DFT results

r²SCAN gives Co3IrN (Pm-3m, No. 221) a net moment of 6.47 μB/formula unit. r²SCAN gives lanthanum orthotantalate (C2/c, No. 15) a net magnetic moment of 0.00 μB/formula unit. r²SCAN predicts that Fe3PtSb8 (P2/m, No. 10) (remark: the magnetic order is undecided) has a net magnetic moment of 0.00 μB per formula unit. r²SCAN gives Ga5P3Te3 (Cm, No. 8) a net moment per formula unit of 0.00 μB. r2SCAN+rVV10 predicts that Tl4OF2 (R-3m, No. 166) has a magnetic moment of 0.00 μB per formula unit. HSE gives In2MnZnF6 (Fm-3m, No. 225) (remark: other calculations of this phase find no net moment) a net moment per formula unit of 5.0 μB. r²SCAN predicts that ZrWFe2 (P4/mmm, No. 123) (remark: another spin order may be lower) has a total spin moment of 2.29 μB per formula unit. DFT-LDA predicts that Ti2FePtCo2Al2 (P-4m2, No. 115) (remark: another spin order may be lower) has a total magnetic moment per formula unit of 0.68 μB. r²SCAN predicts that Sc4FeIn (C2/c, No. 15) has a net moment of 0.99 μB/formula unit. r²SCAN gives Mn2FeCo (R3m) (remark: another spin order may be lower) a total spin moment per formula unit of 12.15 μB. optPBE-vdW gives Na2VS2F (C2/m, No. 12) a magnetic moment of 0.00 μB/formula unit. HSE gives Cu4PdO5 (C2/c) a net magnetic moment of 0.00 μB/formula unit. r²SCAN predicts that Cs2K2IrO4 (C2/m) has a total spin moment per formula unit of 0.00 μB. r²SCAN predicts that SmCuAl (P-62m, No. 189) (remark: 4f moments left out) has a total magnetization of 0.00 μB per formula unit. r²SCAN gives CoZn3O4 (Pm, No. 6) a net magnetic moment of 0.00 μB per formula unit. r²SCAN predicts that CoAl4 (Cmmm, No. 65) has a total spin moment of 0.00 μB/formula unit. r²SCAN predicts that Sc2GeS (R-3m, No. 166) has a magnetic moment of 0.00 μB per formula unit. r2SCAN+rVV10 gives TlCuI2Br6 (P-1, No. 2) a magnetic moment per formula unit of 0.00 μB. r2SCAN+rVV10 gives Li2RuTe2 (P-3m1) a magnetic moment of 0.00 μB/formula unit. r²SCAN gives Li2OsSi (I4/mmm) a total magnetic moment per formula unit of 0.00 μB. r2SCAN+U gives Ca4NiO5 (R-3m) a total magnetic moment per formula unit of 0.00 μB. GGA-PBE predicts that CsZn2F5 (I41md, No. 109) has a magnetic moment per formula unit of 0.00 μB. r²SCAN predicts that zinc tin antimonide (I-42d, No. 122) has a magnetic moment per formula unit of 0.00 μB. r2SCAN+rVV10 predicts that NaAl(CO3)2 (R-3, No. 148) has a net moment of 0.00 μB/formula unit.